Calculated properties

formula  space group  case  method  remark  result  observed
monoclinic Ca3GaZn3  C2/m  -  r2SCAN  -  bulk modulus 42 GPa  -
Mn2WAl  P4/mmm  -  r2SCAN  -  resistivity times mean free path along worst axis 20.7 ×10⁻¹⁶ Ω m²  -
orthorhombic sodium metaantimonate  Ima2  -  r2SCAN  -  computed least direct gap 2.69 eV  NaSbO3 (ilmenite, R-3): band gap 3.6 eV
cubic CuGaIrPt  F-43m  -  r2SCAN  -  mean Bader charge (Ir) -0.61 e; mean Bader charge (Pt) -0.65 e; mean Bader charge (Cu) 0.36 e; mean Bader charge (Ga) 0.90 e  -
SrLaPd2  Amm2  -  r2SCAN  -  field gradient Vzz (Sr) -0.20 ×10²¹ V/m²; field gradient's asymmetry (Sr) 0.38; quadrupole coupling size (Sr) 1.49 MHz; highest NQR line (Sr) 0.245 MHz; field gradient Vzz (La) 3.20 ×10²¹ V/m²; field gradient's asymmetry (La) 0.08  -
rhombohedral AlSbTeZn  R3m  v_Al  r2SCAN+rVV10 with HSE06 band edges  further charges may be stable  unpaired electrons (charge +1) 0.00; unpaired electrons (charge -2) 1; unpaired electrons (charge -3) 0.00  -
orthorhombic ordered In0.8Ga0.2As0.2Sb0.8  Imm2  at 4.5 GPa  r2SCAN  -  lattice constant a 4.399 Å; lattice constant b 4.397 Å; lattice constant c 31.09 Å; density 6.024 g/cm³; mean distance to the nearest neighbour 2.668 Å; shortest distance from In to its first shell of neighbours 2.618 Å  -
orthorhombic ClO6PaTe  Imma  -  r2SCAN+SOC  -  valence spin splitting 0.00 meV; valence spin splitting coefficient α 0.00 eV Å; conduction spin splitting 0.00 meV; conduction spin splitting coefficient α 0.00 eV Å  -
tetragonal BiMg3Pd12  P4/mmm  -  r2SCAN  -  volume 15.7 Å³ per atom  -
AgInO2(01-12) with an InSb(110) overlayer, lattice match 2  -  -  r2SCAN+rVV10  -  work of separation 0.577 J/m²; shortest distance across 2.25 Å; interface dipole -0.119 eV  -
orthorhombic CsGeSe4Sm  P212121  -  r2SCAN  -  formation energy -1.37 eV per atom  -
monoclinic Cu3Ni  P2/m  -  r2SCAN  -  plasma frequency 6.31 eV; rms Fermi velocity 6.02 ×10⁵ m/s; resistivity times mean free path 7.66 ×10⁻¹⁶ Ω m²; lowest plasma frequency 5.98 eV; highest plasma frequency 6.51 eV; resistivity times mean free path along best axis 6.55 ×10⁻¹⁶ Ω m²  -
cubic Pt3Si  Pm-3m  -  HISS  -  computed band gap 0.00 eV  -
Heusler Ru2SiV  -  -  revTPSS  -  spin moment of V 0.80 μB  -
orthorhombic Cl3Pr3Ru  Pnma  -  r2SCAN+rVV10  -  energy above hull 0.0 meV/atom; density 5.89 g/cm³  -
zircon-type scandium orthoarsenate  I41/amd  Mo_As  DD-RSH-CAM  -  transition level above valence band (+1/0) 4.98 eV; transition level below conduction band (+1/0) 2.70 eV  -
RbTlNiCl6  P312  -  r2SCAN+U+rVV10  -  volume 29.2 Å³ per atom  -
Rb3BrF2  Immm  -  r2SCAN+rVV10  -  electron density of states mass 0.45 m_e; effective density of conduction states at 300 K 7.6e+18 per cm³; distance to the next conduction band 1.67 eV; hole mass 2.2 m_e; hole density of states mass 4.5 m_e; effective density of valence states at 300 K 2.4e+20 per cm³  -
Au(111)/anti-CdI2-type Nb2C(0001) interface  -  -  r2SCAN+rVV10  -  work of separation 4.11 J/m²; work of adhesion (at most twice the metal's surface energy) 2.45 J/m²; contact angle 0 degrees; spacing 2.27 Å  -
tetragonal AuGa2Li3  I41/amd  -  r2SCAN  -  wavelength (dip in reflectance) 420 nm; reflectance (dip in reflectance) 25 %  -
Cu2S  P43212  at 300 K  r2SCAN  -  lattice thermal conductivity 1.1 W/(m K); isotopically pure lattice thermal conductivity 1.1 W/(m K); lattice thermal conductivity in 100 nm grains 0.91 W/(m K); lattice thermal diffusivity 0.41 mm²/s; isochoric heat capacity 2.66 MJ/(m³ K); heat capacity weighted anharmonic linewidth percent of frequency 6.3  Cu2S (phase not stated): thermal conductivity 0.00418 W/(cm K) (293.2 K)
rhombohedral CsDyS2  R-3m  -  HSE06  4f levels left out  computed least direct gap 3.62 eV; computed band gap with spin-orbit coupling 2.93 eV  -
tetragonal AlNb2Pt  P4/mmm  -  r2SCAN  -  volume 16.3 Å³ per atom  -
tetragonal AlMg4Pt5  P4/mmm  -  r2SCAN  -  absorption of a small sphere in water (400 to 700 nm) 19 μm²/μm³; absorption of a small sphere in water (700 to 1350 nm) 4.9 μm²/μm³  -
triclinic ordered Ba2Sr0.75Ca0.25WO6  P-1  -  r2SCAN  -  mean Bader basin volume (Ba) 23.6 Å³; mean Bader basin volume (Sr) 15.3 Å³; mean Bader basin volume (Ca) 11.2 Å³; mean Bader basin volume (W) 8.5 Å³; mean Bader basin volume (O) 14.3 Å³  -
tetragonal Ba2Bi2Mn3O2  I4/mmm  -  r2SCAN  -  elastic constant (C11) 97.7 GPa; elastic constant (C12) 47.3 GPa; elastic constant (C13) 32.1 GPa; elastic constant (C33) 68.2 GPa; elastic constant (C44) 36.9 GPa; elastic constant (C66) 47.7 GPa  -
Ga0.94In0.06O1.5 glass  -  -  r2SCAN+rVV10  a learned potential made the glass  density 5.320 g/cm³; Young's modulus 120.649 GPa; mean coordination of the cations 4.692; mean bond length 1.911 Å; formation energy -1.988 eV/atom  -
NaLuS2  R-3m  Lu vacancy  r2SCAN with HSE06 band edges  further charges may be stable  transition level above valence band (+2/+1) 0.13 eV; transition level below conduction band (+2/+1) 3.15 eV; transition level above valence band (+1/-2) 1.07 eV; transition level below conduction band (+1/-2) 2.21 eV; transition level above valence band (-2/-3) 1.45 eV; transition level below conduction band (-2/-3) 1.83 eV  -
tetragonal InSc2Sn3  I41/amd  -  r2SCAN  -  nearest neighbours (In–Sn) 2.99 Å; nearest neighbours (Sn–Sn) 3.01 Å; nearest neighbours (Sc–Sn) 3.02 Å  -
cubic Al4Au4Sr3  I-43m  -  r2SCAN  -  bulk modulus 69 GPa  -
monoclinic K2NaNpO4  P2/m  -  r2SCAN shifted to the HSE06 gap  -  refractive index at 589 nm (at 54° from c) 1.71; refractive index at 589 nm (at 36° from a) 1.88; refractive index at 589 nm (along b) 1.98  -
SrZrN2(10-14)/LaScO3(111) heterostructure  -  -  r2SCAN+rVV10 with HSE06 band edges  -  valence offset (film less substrate) 2.15 eV; conduction offset (film less substrate) -2.54 eV  -